Computed values

r2SCAN gives Zr4AlC2Sb (P-6m2) a volume of the unit cell of 141.5 Å³, a number of atoms in the cell of 8 and a volume per atom of 17.68 Å³. PBEsol predicts that Ag₂ZnSiO₄ (I-4, tetragonal) has a conventional cell volume of 204.5 Å³, a number of formula units Z of 2 and a volume per atom of 12.78 Å³. PET-OMAD-S (machine-learned potential) predicts that In5AlP6 (Pmm2) has a cell volume of 293.8 Å³ and a number of atoms in the cell of 12. MS1 gives LaRu₂AsP (I4mm, tetragonal) a unit-cell volume (10 atoms) of 180.2 Å³. PBEsol predicts that In3AsSb2 (Imm2) has a unit cell volume of 385.2 Å³ and a number of formula units Z of 2. MACE-MPA-0 (machine-learned potential) gives MgHgBeS₃ (P3m1, trigonal) a conventional cell volume (Z = 1) of 128.9 Å³. SevenNet-0 (machine-learned potential) gives Li2NbAsO6 (R-3) a unit-cell volume (hexagonal axes) of 300.6 Å³, a number of formula units Z of 3 and a volume per atom of 10.02 Å³. rVV10 predicts that PtS₂O₈ (C2/m, monoclinic) has a volume of the conventional unit cell (Z = 2) of 293.3 Å³. HSE12s gives TiVC (I-42d) a unit cell volume of 279.3 Å³, a number of formula units Z of 8 and a volume per atom of 11.64 Å³. r2SCAN predicts that ScAg2Zn3 (P6/mmm) has a volume of the conventional unit cell (Z = 1) of 101.7 Å³. EAM (force field) predicts that tetrataenite (FeNi) has a conventional cell volume (2 atoms) of 22.67 Å³. r2SCAN gives PaHfN₂ (P4/mmm, tetragonal) a cell volume V of 53.96 Å³, a number of formula units Z of 1 and a volume per atom of 13.49 Å³. PBEsol gives NbZn (P2₁/m, monoclinic) a unit cell volume (4 atoms) of 62.39 Å³. rev-vdW-DF2 gives Hf₃VS₄Se₄ (P-3m1, trigonal) a cell volume of 267.0 Å³ and a number of formula units Z of 1. PET-OMAD-S (machine-learned potential) gives Hf3GaN2 (Immm) a cell volume V of 168.9 Å³ and a number of formula units Z of 2. SevenNet-0 (machine-learned potential) predicts that Cr₂RuPt (Pmmm, orthorhombic) has a unit cell volume of 53.66 Å³ and a number of formula units Z of 1. r2SCAN predicts that Cr₂VSe₄ (C2/m, monoclinic) has a unit cell volume of 274.4 Å³ and a number of formula units Z of 2. r2SCAN predicts that magnesium cyanamide (P6₃/mmc, hexagonal) has a cell volume (Z = 2) of 86.88 Å³ and a volume per atom of 10.86 Å³. r2SCAN predicts that Mo₂FePt₉ (P4/mmm, tetragonal) has a volume of the conventional unit cell (Z = 1) of 181.8 Å³. HSE06 predicts that Rb2CsIrCl6 (I4/m) has a unit cell volume of 660.8 Å³ and a number of atoms in the cell of 20. r2SCAN predicts that Ir₄Mg₃Si (I4/mmm, tetragonal) has a cell volume of 223.8 Å³, a number of formula units Z of 2 and a volume per atom of 13.99 Å³. r2SCAN predicts that La2RhPt7P (Amm2) has a cell volume V of 405.5 Å³ and a number of formula units Z of 2. HSE06 gives Zn7PbSe7Te (P3m1) a unit cell volume of 407.7 Å³ and a number of atoms in the cell of 16. r2SCAN+rVV10 predicts that InGeTe₃ (R-3, rhombohedral) has a cell volume (hexagonal axes, Z = 6) of 954.6 Å³ and a volume per atom of 31.82 Å³.